Computed values

wurtzite InSb (#186)
functional: the RPA on the bulk modulus (on r2SCAN's orbitals)
bulk modulus by the RPA: 48 GPa
expt.: InSb (zincblende, F-43m): bulk modulus = 47.4 GPa

Br6 Cu2 Pt1 (#148)
functional: r2SCAN+rVV10
volume: 25 Å³ per atom

Rh3 Ti2 Zn1 (#164)
functional: DFT (r2SCAN)
permittivity at 633 nm (ε1): 11
permittivity at 633 nm (ε2): 19

Co1 Ir3 Sb4 Te4 (#146)
functional: SevenNet-0 (machine-learned potential)
remark: without LO-TO splitting
top optical phonon: 162 cm⁻¹

Ag7Te2Br3 (Cmc21)
functional: r2SCAN's bands fitted to HSE06's (with spin-orbit coupling)
band gap of the bands used, in HSE06 with spin-orbit coupling: 1.42 eV

Au2 Ca1 Si1 Te4 (#23)
functional: r2SCAN+rVV10
band centre from the valence band top (filled shells, Te 5p): -2.73 eV

Sc27GeN24 (P3m1)
functional: DFT (r2SCAN)
density: 4.24 g/cm³
energy above competing phases: 23 meV/atom
cohesive energy: 6.42 eV/atom
states at Fermi level: 0.14 per eV per atom

Cd2 Mg1 Se2 Te1 (#44)
functional: PBEsol+D3
volume: 29 Å³ per atom

Pb1 Pt2 Yb2 (#127)
functional: DFT (r2SCAN)
electrons per atom (filled shells, Yb 5d): 1.9
band centre from the Fermi level (filled shells, Yb 5d): -3.35 eV
electrons per atom (filled shells, Yb 4f): 13.7
band centre from the Fermi level (filled shells, Yb 4f): -0.34 eV
electrons per atom (filled shells, Pt 5d): 9.1
band centre from the Fermi level (filled shells, Pt 5d): -3.12 eV

O8 Si1 Sn6 (#216), electrons in the conduction band
functional: r2SCAN+SOC
Seebeck coefficient at 900 K (doping 1e+18 per cm³): -660 μV/K
Seebeck coefficient at 900 K (doping 1e+19 per cm³): -462 μV/K
Seebeck coefficient at 900 K (doping 1e+20 per cm³): -267 μV/K
Seebeck coefficient at 900 K (doping 1e+21 per cm³): -91 μV/K

amorphous 47.3SiO2·42.9CaO·9.9Al2O3
functional: DFT (r2SCAN)
remark: a learned potential made the glass
static dielectric constant: 8.118

Ru1 Sc1 Si2 Y1 (#119)
functional: DFT (r2SCAN)
mean Bader basin volume (Y): 15.5 Å³
mean Bader basin volume (Sc): 10.3 Å³
mean Bader basin volume (Ru): 22.8 Å³
mean Bader basin volume (Si): 20.9 Å³

B4 W1 Y1 (#55), hole carriers
functional: HSE06+SOC
Seebeck coefficient at 300 K (doping 1e+18 per cm³): 529 μV/K
Seebeck coefficient at 300 K (doping 1e+19 per cm³): 333 μV/K
Seebeck coefficient at 300 K (doping 1e+20 per cm³): 148 μV/K
Seebeck coefficient at 300 K (doping 1e+21 per cm³): 30 μV/K

Cs5RbZnCoO5 (Cm)
functional: r2SCAN+U+rVV10
energy above hull: 21 meV/atom
density: 4.93 g/cm³

I3 La2 N1 (#12), at T = 300 K
functional: r2SCAN+rVV10
median speed (heat carriers along the best direction): 1.3 km/s
median lifetime (heat carriers along the best direction): 9.0 ps

ilmenite-type MnGeO3, (0001) facet
functional: r2SCAN+U
surface energy: 0.8 J/m²

Al1 O8 Ta1 W2 (#13)
functional: r2SCAN+U
volume: 11 Å³ per atom

BaSrH3Br (C2/m)
functional: WC
hole mass (harmonic mean over directions): 0.301 m_e
energy of mixing from Ba2H3Br and Sr2H3Br in the P-3m1 structure: 5.835 meV/atom

Ge4 Ni2 Ti1 Zr1 (#99), under 10 GPa
functional: PET-OMat-S (machine-learned potential)
lowest optical phonon at the zone centre (negative if imaginary): 106.5 cm⁻¹

Ca4SiP4 (P42/nmc)
functional: DFT (r2SCAN)
mean electron mass: 0.66 electron masses

La2 Mo1 O6 (#142)
functional: DFT (r2SCAN)
highest phonon frequency: 916 cm-1
mean phonon frequency: 333 cm-1
Debye temperature of the mean phonon frequency: 638 K
widest phonon gap: 221 cm-1
zero point energy: 61.8 meV/atom
isochoric specific heat at 298 K: 0.376 J/(g K)

Hf2 N4 Sr1 Zn1 (#63)
functional: DFT (r2SCAN)
energy above hull: 0.0 meV/atom
cohesive energy: 5.81 eV/atom
density: 9.05 g/cm³
formation energy with spin-orbit coupling: -1.415 eV/atom

Pt1 Zn1 Zr1 (#63)
functional: DFT (r2SCAN)
width of hyperbolic range: 0.00 eV
mean interband ε2 from 800 to 2500 nm: 30

PtS6Cl2 (P-1)
functional: r2SCAN+rVV10 shifted to the HSE06 gap
refractive index at long wavelengths: 2.39
electronic permittivity: 5.72
refractive index at 589 nm: 2.53
birefringence at long wavelengths: 0.582
birefringence at 589 nm: 0.675
onset of direct absorption at 1 per μm: 3.01 eV